Calculated properties

Calculations on Mn3CuGa2 (P-3m1, trigonal) with r2SCAN yield a cell volume of 83.76 Å³ and a number of formula units Z of 1.

Calculations on BiSAt (P2_1/m, monoclinic) with r²SCAN+D3(BJ) yield a cell volume of 218.6 Å³ and a number of formula units Z of 2.

Calculations on CaSc5V3 (P21/c) with r2SCAN yield a cell volume of 1610 Å³ and a number of atoms in the cell of 72.

Calculations on CoFe (I4_1/amd, tetragonal) with PBEsol yield a cell volume (Z = 4) of 86.42 Å³.

Calculations on CoNi3Si8 (Pm-3m, cubic) with SevenNet-0 (machine-learned potential) yield a cell volume (12 atoms) of 159.0 Å³.

Calculations on CdHgZn2Se4 (I-4) with PET-OMAD-S (machine-learned potential) yield a cell volume of 402.9 Å³ and a number of formula units Z of 2.

Calculations on LaAu2Ag2 (I4/mmm, tetragonal) with PBEsol yield a cell volume (10 atoms) of 213.4 Å³.

Calculations on Pb3ZrS2 (P-3m1, trigonal) with r2SCAN yield a cell volume (Z = 1) of 164.8 Å³ and a volume per atom of 27.47 Å³.